monoclinic Ca2BiScO6 (space group #14); r2SCAN; BTE-calculated LTC along the a axis at 300 K using r2SCAN: 3.93 W m-1 K-1; lattice thermal conductivity along the b axis at 300 K (BTE, r2SCAN): 3.89 W m-1 K-1; r2SCAN BTE lattice thermal conductivity along c at 300 K: 4.27 W m-1 K-1; Λ_50 at 300 K (phonon BTE, r2SCAN): 42.1 nm; isotope-pure κ_ph at T = 300 K, averaged over directions (BTE, r2SCAN): 4.14 W m-1 K-1; fractional four-phonon contribution to the inverse lifetime of heat-carrying phonons at 300 K from Boltzmann transport theory at the r2SCAN level: 12.3 %
La2AuGe3 (space group C2/m); r2SCAN; n(La 5d) per atom summed over filled states: 2.2; band center ε_5d − E_F of occupied La states: -2.50 eV; n(La 4f) per atom summed over filled states: 0.2; band center ε_4f − E_F of occupied La states: -2.07 eV; n(Au 5d) per atom summed over filled states: 9.5; band center ε_5d − E_F of occupied Au states: -5.45 eV
SrZrPt2Ga2 (space group P-3m1); r2SCAN; interband part of Im ε(ω) at a photon energy of 3 eV: 15; interband part of Im ε(ω) at a photon energy of 5 eV: 8.1
monoclinic Sc3PdSi3 (space group #12); r2SCAN; interband ε_2 averaged over 800–2500 nm: 31
monoclinic Cs5Mn2S6 (space group #15); r²SCAN+rVV10; DOS at E_F: 0.64 per eV per atom
orthorhombic La6Pt4Sn (space group #63); r2SCAN; net magnetization: 0.05 Bohr magnetons per atom
wurtzite-stannite Cu2HgSiSe4; r2SCAN; VBM shift per unit temperature at 300 K excluding lattice expansion: -0.01 meV/K; VBM ZPR (fixed lattice): 13 meV; valence band edge shift at 300 K (fixed lattice): 6 meV
ZnAs2 (space group C2/c), (11-1) surface; r2SCAN; surface energy: 0.50 J m⁻²
ScNbSnC (space group P-6m2); r2SCAN; formation energy per atom: -0.67 eV/atom
hexagonal ScB2(11-20) on hexagonal GaN(11-20); r²SCAN+rVV10 (remark: this method failed a lab check: work of separation); work of interfacial separation: 2.94 J m⁻²
monoclinic MgF2·2H2O (space group #12); r²SCAN+rVV10; formation energy per atom: -1.99 eV/atom
orthorhombic PuTa3O10 (space group #70); r2SCAN; valence-band separation E_v1 − E_v2 within the VBM spin channel: 0.00 eV; magnitude of the VBM offset between spin channels: 0.99 eV
Y4Cu7O16 (space group P-1), Cu and Y on each other's sites, charge: 0; r2SCAN (remark: ends as another defect, in which an exchanged atom lies far from the site that it was given); formation energy of a close antisite pair: 0.64 eV
HT-TiPtGe (space group Pnma), electrons; r²SCAN with spin–orbit coupling (remark: The undoped crystal's own electrons and holes change the coefficient by 10 μV/K or more up to 10²⁰ per cm³ at 300 K, up to 10²¹ at 600 K and up to 10²¹ at 900 K, and the second set's often at heavier doping and lower temperature too. Those values, of which some even have their sign reversed, hang on the overlap, and on giving electrons and holes the same relaxation time. HSE06 gives these bands no gap); thermopower at 900 K for a doping level of 1e+18 cm⁻³: 12 μV K⁻¹; thermopower at 900 K for a doping level of 1e+19 cm⁻³: 11 μV K⁻¹; thermopower at 900 K for a doping level of 1e+20 cm⁻³: 5 μV K⁻¹; thermopower at 900 K for a doping level of 1e+21 cm⁻³: -39 μV K⁻¹
MnP4O11 (space group P-1); r²SCAN+U shifted to the HSE06 gap; n (λ = 589 nm, E at 43° to b): 1.59; refractive index n for 589 nm light polarised at 15° to the c axis: 1.59; index of refraction at 57° to the a-axis for a wavelength of 589 nm: 1.61
Zn2SiO4 (space group I-42d), Li on Zn's site; r²SCAN with HSE06 band edges (remark: further charges may be stable); number of unpaired electrons in the 0 charge state: 1; number of unpaired electrons in the -1 charge state: 0.00